Computed values

MACE-MPA-0 (machine-learned potential) gives Al2Fe3 (Fdd2) a cell volume V (40 atoms) of 495.6 Å³.

PET-MAD-S 1.6 (machine-learned potential) predicts that PdAg3 (Pnnm) has a cell volume V of 133.8 Å³ and a number of formula units Z of 2.

OFR2 gives LaRe2B2 (I4/mmm) a cell volume V of 169.1 Å³ and a number of atoms in the cell of 10.

DFT-PBE gives AuBiCuSn (P3m1) a cell volume V (Z = 1) of 91.94 Å³ and a volume per atom of 22.98 Å³.

DFT-r2SCAN predicts that RhZnZr2 (P4/mmm) has a cell volume V (4 atoms) of 72.08 Å³.

DFT-r2SCAN gives Fe5Rh3 (Im-3m) a cell volume V (Z = 2) of 208.8 Å³.

GFN1-xTB (tight binding) predicts that As5In8PSb2 (R3m) has a cell volume V (hexagonal axes) of 1412 Å³ and a number of formula units Z of 3.

AM05 gives cubic cadmium selenide (F-43m) a cell volume V of 229.8 Å³ and a number of atoms in the cell of 8.

DFT-r2SCAN gives Li5NbO4 (P1) a cell volume V of 267.0 Å³, a number of atoms in the cell of 30 and a volume per atom of 8.900 Å³.

DFT-r2SCAN gives magnesium thiogallate (C2/c) a cell volume V (Z = 12) of 1769 Å³.

MACE-MPA-0 (machine-learned potential) predicts that GeMg2O6Sn (Cm) has a cell volume V of 244.0 Å³ and a number of atoms in the cell of 20.

SevenNet-0 (machine-learned potential) predicts that Nb2GeO6 (P-3m1) has a cell volume V of 99.88 Å³, a number of atoms in the cell of 9 and a volume per atom of 11.10 Å³.

DFT-r2SCAN predicts that potassium perchlorate (I4_1/a) has a cell volume V (24 atoms) of 357.8 Å³ and a volume per atom of 14.91 Å³.

DFT-r2SCAN predicts that RbP3O8 (P-3) has a cell volume V of 156.0 Å³ and a number of atoms in the cell of 12.

DFT-r2SCAN gives AlGa2InP4 (Cm) a cell volume V of 345.7 Å³ and a number of formula units Z of 2.

DFT-r2SCAN gives Mg2Pd3Sb (P-3m1) a cell volume V (6 atoms) of 99.41 Å³ and a volume per atom of 16.57 Å³.